First-principles data

triclinic Li$_{2}$Ga$_{3}$VO$_{8}$ (No. 1) by r²SCAN => volume of the conventional unit cell (14 atoms) 180.7 Å³
tetragonal BaNi$_{2}$SnSb (No. 129) by r²SCAN => unit cell volume 218.7 Å³, number of formula units Z 2
orthorhombic Ba$_{2}$CuO$_{3}$ (No. 71) by PET-MAD-S 1.6 (machine-learned potential) => unit cell volume 203.7 Å³, number of atoms in the cell 12, volume per atom 16.98 Å³
rhombohedral CuAl$_{6}$ (No. 148) by r²SCAN => cell volume V (hexagonal axes) 320.6 Å³, number of atoms in the cell 21, volume per atom 15.27 Å³
carobbiite (potassium fluoride) by GGA-PBEsol => volume of the unit cell 148.3 Å³, number of atoms in the cell 8
tetragonal Ni$_{4}$MgMnSn$_{2}$ (No. 123) by SevenNet-0 (machine-learned potential) => cell volume (Z = 1) 113.9 Å³
Pt6Si2Ge (P-6) by GGA-PBEsol => unit cell volume (9 atoms) 131.6 Å³
Ag2InGaSe4 (I-4) by HSE06 => volume of the conventional unit cell 426.9 Å³, number of formula units Z 2, volume per atom 26.68 Å³
Sc6Ni3Zn3BC2 (C2/m) by PET-OMat-S (machine-learned potential) => cell volume 469.6 Å³, number of formula units Z 2, volume per atom 15.65 Å³
rhombohedral Zn$_{2}$V$_{3}$MnO$_{8}$ (No. 166) by GGA-PBEsol => unit-cell volume (hexagonal axes) 436.7 Å³, number of formula units Z 3
tetragonal germanium dioxide by PET-MAD-S 1.6 (machine-learned potential) => unit cell volume 55.88 Å³, number of formula units Z 2
triclinic V$_{2}$O(PO$_{4}$) (No. 2) by r²SCAN => unit-cell volume (Z = 2) 162.1 Å³
tetragonal K$_{2}$NaLiSe$_{2}$ (No. 115) by PET-MAD-S 1.6 (machine-learned potential) => volume of the conventional unit cell 160.6 Å³, number of formula units Z 1, volume per atom 26.76 Å³
monoclinic HgBeO$_{2}$ (No. 4) by r²SCAN+rVV10 => volume of the conventional unit cell (Z = 20) 940.8 Å³
tetragonal Ta$_{3}$PdNi$_{2}$ (No. 123) by GGA-PBEsol => unit cell volume (Z = 1) 86.96 Å³, volume per atom 14.49 Å³
hexagonal Nb$_{2}$MoN$_{3}$ (No. 187) by r²SCAN => volume of the conventional unit cell 63.61 Å³, number of atoms in the cell 6